DFT results

r²SCAN + spin-orbit coupling predicts that tetragonal CoIr₂Ga₃ [#123] has a MAE/V of 0.86 MJ/m³ and a magnetocrystalline energy of 0.43 meV per magnetic atom.
r²SCAN + spin-orbit coupling gives CaCrCuAs2 [I-4m2] a MAE/V of 0.10 MJ/m³, a magnetocrystalline energy of 0.061 meV per magnetic atom, a μ₀H_K of 0.70 T, a κ (magnetic hardness) of 0.98, an upper limit of the energy product of 27 kJ/m³ and a spin-only magnetisation of 0.37 T.
r²SCAN + spin-orbit coupling predicts that FeTaO4 [Cmm2] has a MAE/V of 0.27 MJ/m³, a magnetocrystalline energy of 0.11 meV per magnetic atom, a μ₀H_K of 2.3 T, a κ (magnetic hardness) of 2.01, an upper limit of the energy product of 17 kJ/m³ and a spin-only magnetisation of 0.29 T.
r²SCAN + spin-orbit coupling predicts that monoclinic TiVSe₄ [#12] has a MAE/V of 0.14 MJ/m³, a magnetocrystalline energy of 0.11 meV per magnetic atom and a spin-only magnetisation of 0.11 T.